{"compound": "chalcopyrite SnMgAs2 (101)", "space_group": "I-42d", "system": "a half layer of As termination above Mg, As and Sn, from the bulk band edges", "method": "HSE06 hybrid DFT", "surface electron affinity χ [eV]": 3.62}
{"compound": "Sr2AgAuO4", "space_group": "C2/m", "system": "(201) surface, ending in O over Sr2AgAuO2, from the bulk band edges", "method": "HSE06 hybrid DFT", "surface electron affinity χ [eV]": 2.28}
{"compound": "C5H6O6U (011)", "space_group": "P2_1/c", "system": "O termination above a half layer of O and H, from the bulk band edges", "method": "r2SCAN+rVV10", "surface electron affinity χ [eV]": 5.05}
{"compound": "GaAgSeS (010)", "space_group": "Cc", "system": "AgSe termination above Ga, from the bulk band edges", "method": "HSE06 hybrid DFT", "surface electron affinity χ [eV]": 4.41}
{"compound": "AlInCu2SeS3 (010)", "space_group": "P1", "system": "Cu termination above S, from the bulk band edges", "method": "r2SCAN meta-GGA", "surface electron affinity χ [eV]": 4.32}
{"compound": "Sc2WO6", "space_group": "P42/mnm", "system": "(110) surface, ending in O over 2 O, from the bulk band edges", "method": "HSE06 hybrid DFT", "surface electron affinity χ [eV]": 4.30}
{"compound": "alpha-cristobalite GeO2", "space_group": "P41212", "system": "(001) surface, 10.8 Å film", "method": "DFT-LDA", "surface electron affinity χ [eV]": 6.14}
{"compound": "Bi4Sb2Se4Te5", "space_group": "Cm", "system": "2D sheet, 1 layer thick", "method": "r2SCAN+D3(BJ)", "remark": "doubtful", "surface electron affinity χ [eV]": 4.51}